DFT results

- trigonal Na2Sr2Ir2O9 (#150): r2SCAN unit cell volume (Z = 1) 189.6 Å³
- Zr3Ta3Mo2Si4 (Amm2): r2SCAN unit cell volume 400.6 Å³, number of atoms in the cell 24, volume per atom 16.69 Å³
- rhombohedral beryllium telluride (#166): MACE-MPA-0+D3(BJ) (machine-learned potential) unit cell volume (hexagonal axes, Z = 6) 275.8 Å³
- cubic Pd4Al (#198): r2SCAN unit cell volume 294.1 Å³, number of formula units Z 4
- Pb2ZrSnO6 (Cm): PBEsol unit cell volume 282.5 Å³, number of atoms in the cell 20
- tetragonal tantalum phosphide (#109): PET-MAD-S 1.6+D3(BJ) (machine-learned potential) unit cell volume 123.3 Å³, number of formula units Z 4, volume per atom 15.41 Å³
- tetragonal Ti3Co2Au2 (#139): r2SCAN unit cell volume (14 atoms) 210.4 Å³
- Na3As-type sodium antimonide: LDA unit cell volume (Z = 2) 221.8 Å³
- SrPt3Ga2 (P6/mmm): rSCAN unit cell volume (6 atoms) 110.5 Å³, volume per atom 18.41 Å³
- IrGe2 (Pnnm): PBEsol unit cell volume (Z = 2) 101.6 Å³
- orthorhombic barium hydride: LDA unit cell volume 203.2 Å³, number of formula units Z 4, volume per atom 16.93 Å³
- rhombohedral Hf2TiS3Se3 (#146): rev-vdW-DF2 unit cell volume (hexagonal axes, 27 atoms) 603.4 Å³
- orthorhombic ordered Hg0.5Cd0.5Se0.5Te0.5 (#25): r2SCAN unit cell volume (4 atoms) 129.1 Å³
- α-quartz germanium dioxide (#154): LDA unit cell volume (9 atoms) 112.7 Å³
- LaAu2Ge2 (I4/mmm): PBE+D3 unit cell volume 205.8 Å³, number of formula units Z 2
- YIn3O6 (R3): PBEsol unit cell volume (hexagonal axes, 30 atoms) 395.3 Å³
- YLu3Sb2Te2 (Cm): r2SCAN unit cell volume (Z = 2) 452.1 Å³
- C54 titanium disilicide (#70): PBEsol unit cell volume 331.0 Å³, number of formula units Z 8
- tetragonal WNi4 (#87): PBEsol unit cell volume 112.7 Å³, number of formula units Z 2
- cubic KBaV2O6 (#225): r2SCAN unit cell volume 459.0 Å³, number of formula units Z 4
- monoclinic Cd3ZnSe4 (#6): r2SCAN unit cell volume 218.1 Å³, number of formula units Z 1
- cubic IrPdCuGa (#216): SOGGA unit cell volume (16 atoms) 211.0 Å³, volume per atom 13.19 Å³
- Sc3RuIr2P3 (Amm2): PET-OMAD-S (machine-learned potential) unit cell volume (Z = 2) 264.9 Å³
- Rb5Ca2As3 (I4/mmm): PET-MAD-S 1.6+D3(BJ) (machine-learned potential) unit cell volume (Z = 2) 705.7 Å³